Calculated properties

Compound & Symmetry & System & Functional & Remark & Result & expt. \\
\hline
MnV2O5 & Cmcm & - & r2SCAN+U & - & mean on site force constant (Mn) 181 N/m; mean on site force constant (V) 381 N/m; mean on site force constant (O) 206 N/m & - \\
BaGa$_{2}$Ge$_{2}$O$_{8}$ & #14 & - & r²SCAN & of the electrons alone, at long wavelengths & refractive index 1.70; birefringence 0.0224 & - \\
Mn$_{3}$Sn & #194 & - & LDA & - & lattice constant a 5.311 Å; lattice constant c 4.184 Å & a = 5.66, c = 4.53 Å (hexagonal DO19) \\
AgSbAsO$_{6}$ & #15 & - & HSE06 & - & sizes of the largest moments within atomic spheres (Ag) 0.56 μB & - \\
TiMn$_{6}$Ge$_{6}$ & #191 & - & r²SCAN & - & electrons per atom (filled shells, Ge 4p) 3.0; band centre from the Fermi level (filled shells, Ge 4p) -3.76 eV & - \\
ScF$_{3}$ & #221 & - & diffusion Monte Carlo on cohesion (with LDA's fixed nodes) & - & cohesive energy by diffusion Monte Carlo 5.94 eV per atom & cohesive energy 5.86 eV per atom (heats of formation) \\
MgHf$_{2}$Ir$_{3}$ & #123 & - & r²SCAN & - & mean Bader charge (Mg) 1.62 e; mean Bader charge (Hf) 1.81 e; mean Bader charge (Ir) -1.74 e & - \\
IrPtSb4 & P21/c & - & r²SCAN & - & permittivity at 633 nm (ε1) 18; permittivity at 633 nm (ε2) 22 & - \\
Sc6AlSn & P4/mmm & - & r²SCAN & - & magnetisation 0.29 T; spin polarisation at Fermi level 61 % & - \\
Ta$_{8}$Ni & #139 & (110)-oriented surface, 20.2 Å film & PET-OMat-S (machine-learned potential) & - & surface energy 2.5 J/m2 & - \\
MnFeGa2 & Pmmn & - & r²SCAN & - & calculated band gap 0.0 eV & - \\
Ca$_{2}$NiRh$_{3}$Ge$_{4}$ & #115 & - & r²SCAN & - & electrons per atom (filled shells, Ni 3d) 8.9; band centre from the Fermi level (filled shells, Ni 3d) -2.12 eV; electrons per atom (filled shells, Rh 4d) 8.5; band centre from the Fermi level (filled shells, Rh 4d) -2.93 eV; electrons per atom (filled shells, Ge 4s) 1.5; band centre from the Fermi level (filled shells, Ge 4s) -9.24 eV & - \\